Calculations on Sc₈P₃Se₄ (#12) with DFT-r2SCAN yield a Sc 3d contribution to N(EF) in states per eV per Sc atom of 0.73, a P 3p contribution to N(EF) in states per eV per P atom of 0.071 and a Se 4p contribution to N(EF) in states per eV per Se atom of 0.055. With r2SCAN+rVV10, we obtain for CaRhBi3 (Amm2) a Ca 3d contribution to N(EF) in states per eV per Ca atom of 0.26, a Rh 4d contribution to N(EF) in states per eV per Rh atom of 0.55, a Bi 6s contribution to N(EF) in states per eV per Bi atom of 0.032 and a Bi 6p contribution to N(EF) in states per eV per Bi atom of 0.48. Calculations on La2Ir3PtAs4 (P-4m2) with DFT-r2SCAN yield a La 5d contribution to N(EF) in states per eV per La atom of 0.43, a La 4f contribution to N(EF) in states per eV per La atom of 0.10, an Ir 5d contribution to N(EF) in states per eV per Ir atom of 0.50, a Pt 5d contribution to N(EF) in states per eV per Pt atom of 0.47, an As 4s contribution to N(EF) in states per eV per As atom of 0.047 and an As 4p contribution to N(EF) in states per eV per As atom of 0.26. Calculations on CaPdAg₃ (#11) with DFT-r2SCAN yield a Ca 3d contribution to N(EF) in states per eV per Ca atom of 0.38, a Pd 4d contribution to N(EF) in states per eV per Pd atom of 0.16 and an Ag 4d contribution to N(EF) in states per eV per Ag atom of 0.033. Calculations on Nb₄CuSi (#124) with DFT-r2SCAN yield a Nb 4d contribution to N(EF) in states per eV per Nb atom of 1.04, a Cu 3d contribution to N(EF) in states per eV per Cu atom of 0.28 and a Si 3p contribution to N(EF) in states per eV per Si atom of 0.11. Calculations on BaLaCr₂O₈ (#5) with r2SCAN+U yield a Ba 5d contribution to N(EF) in states per eV per Ba atom of 0.057, a La 5d contribution to N(EF) in states per eV per La atom of 0.22, a La 4f contribution to N(EF) in states per eV per La atom of 0.063, a Cr 3d contribution to N(EF) in states per eV per Cr atom of 1.52 and an O 2p contribution to N(EF) in states per eV per O atom of 0.31. With DFT-r2SCAN, we obtain for Mn₂RhIr₉ (#123) a Mn 3d contribution to N(EF) in states per eV per Mn atom of 0.55, a Rh 4d contribution to N(EF) in states per eV per Rh atom of 0.83 and an Ir 5d contribution to N(EF) in states per eV per Ir atom of 0.88. Calculations on Y₆Bi₂AsTe₃ (#12) with r2SCAN+rVV10 yield a Te 5p contribution to N(EF) in states per eV per Te atom of 0.067. Calculations on Ni2Pt2Cu3 (C2/m) with DFT-r2SCAN yield a Ni 3d contribution to N(EF) in states per eV per Ni atom of 1.09, a Pt 5d contribution to N(EF) in states per eV per Pt atom of 0.58 and a Cu 3d contribution to N(EF) in states per eV per Cu atom of 0.20. With DFT-r2SCAN, we obtain for Mg₈PdCu₂ (#71) a Pd 4d contribution to N(EF) in states per eV per Pd atom of 0.11 and a Cu 3d contribution to N(EF) in states per eV per Cu atom of 0.045. Calculations on Ti₄SiC₂Sb (#187) with DFT-r2SCAN yield a Ti 3d contribution to N(EF) in states per eV per Ti atom of 0.73, a Si 3p contribution to N(EF) in states per eV per Si atom of 0.21, a C 2p contribution to N(EF) in states per eV per C atom of 0.052, a Sb 5s contribution to N(EF) in states per eV per Sb atom of 0.020 and a Sb 5p contribution to N(EF) in states per eV per Sb atom of 0.32. Calculations on LaSc₂MgCu₄ (#166) with DFT-r2SCAN yield a La 5d contribution to N(EF) in states per eV per La atom of 1.09, a La 4f contribution to N(EF) in states per eV per La atom of 0.11, a Sc 3d contribution to N(EF) in states per eV per Sc atom of 1.12 and a Cu 3d contribution to N(EF) in states per eV per Cu atom of 0.083. With DFT-r2SCAN, we obtain for Pd₆Ag₅Sn (#10) a Pd 4d contribution to N(EF) in states per eV per Pd atom of 0.16, an Ag 4d contribution to N(EF) in states per eV per Ag atom of 0.047, a Sn 5s contribution to N(EF) in states per eV per Sn atom of 0.062 and a Sn 5p contribution to N(EF) in states per eV per Sn atom of 0.35. With DFT-r2SCAN, we obtain for Y3ZnGa2 (P-3m1) an Y 4d contribution to N(EF) in states per eV per Y atom of 0.80, a Zn 3d contribution to N(EF) in states per eV per Zn atom of 0.012, a Ga 4s contribution to N(EF) in states per eV per Ga atom of 0.028 and a Ga 4p contribution to N(EF) in states per eV per Ga atom of 0.20. Calculations on PuCm₂O₆ (#164) with r2SCAN+U yield a Pu 6d contribution to N(EF) in states per eV per Pu atom of 0.013, a Pu 5f contribution to N(EF) in states per eV per Pu atom of 0.10, a Fermi-level density of states projected onto Cm 6d orbitals (eV⁻¹ per Cm atom) of 0.020, a Fermi-level density of states projected onto Cm 5f orbitals (eV⁻¹ per Cm atom) of 0.70 and an O 2p contribution to N(EF) in states per eV per O atom of 0.17. Calculations on Sc₃Ni₄Si₄ (#71) with DFT-r2SCAN yield a Sc 3d contribution to N(EF) in states per eV per Sc atom of 0.61, a Ni 3d contribution to N(EF) in states per eV per Ni atom of 0.47 and a Si 3p contribution to N(EF) in states per eV per Si atom of 0.31. With DFT-r2SCAN, we obtain for Mg2Co6C (Fm-3m) a Co 3d contribution to N(EF) in states per eV per Co atom of 0.65 and a C 2p contribution to N(EF) in states per eV per C atom of 0.39. Calculations on HfTi₂Sn (#63) with DFT-r2SCAN yield a Hf 5d contribution to N(EF) in states per eV per Hf atom of 0.53, a Ti 3d contribution to N(EF) in states per eV per Ti atom of 0.66, a Sn 5s contribution to N(EF) in states per eV per Sn atom of 0.004 and a Sn 5p contribution to N(EF) in states per eV per Sn atom of 0.099. Calculations on NbIr₄Zn₃ (#123) with DFT-r2SCAN yield a Nb 4d contribution to N(EF) in states per eV per Nb atom of 0.29, an Ir 5d contribution to N(EF) in states per eV per Ir atom of 0.25 and a Zn 3d contribution to N(EF) in states per eV per Zn atom of 0.011. With DFT-r2SCAN, we obtain for CoAl₂ (#189) a Co 3d contribution to N(EF) in states per eV per Co atom of 0.46 and an Al 3p contribution to N(EF) in states per eV per Al atom of 0.19. With DFT-r2SCAN, we obtain for La3Pd2Sn7 (Cmmm) a La 5d contribution to N(EF) in states per eV per La atom of 0.45, a La 4f contribution to N(EF) in states per eV per La atom of 0.089, a Pd 4d contribution to N(EF) in states per eV per Pd atom of 0.15, a Sn 5s contribution to N(EF) in states per eV per Sn atom of 0.047 and a Sn 5p contribution to N(EF) in states per eV per Sn atom of 0.23. With DFT-r2SCAN, we obtain for Sc4RhIr2Ga (R-3m) a Sc 3d contribution to N(EF) in states per eV per Sc atom of 0.23, a Rh 4d contribution to N(EF) in states per eV per Rh atom of 0.34, an Ir 5d contribution to N(EF) in states per eV per Ir atom of 0.38, a Ga 4s contribution to N(EF) in states per eV per Ga atom of 0.10 and a Ga 4p contribution to N(EF) in states per eV per Ga atom of 0.26. With DFT-r2SCAN, we obtain for MgPdIn₅ (#123) a Pd 4d contribution to N(EF) in states per eV per Pd atom of 0.19, an In 5s contribution to N(EF) in states per eV per In atom of 0.14 and an In 5p contribution to N(EF) in states per eV per In atom of 0.30. With DFT-r2SCAN, we obtain for Yb₅Fe₄Al₁₇Si₆ (#123) an Yb 5d contribution to N(EF) in states per eV per Yb atom of 0.33, an Yb 4f contribution to N(EF) in states per eV per Yb atom of 0.65, a Fe 3d contribution to N(EF) in states per eV per Fe atom of 0.61, an Al 3p contribution to N(EF) in states per eV per Al atom of 0.18 and a Si 3p contribution to N(EF) in states per eV per Si atom of 0.18.